## SrCaBN2Cl in Pnma
PBEsol, at the ground state's structure results
estimated depth of Ce³⁺'s 5d level below the conduction band: 0.63 eV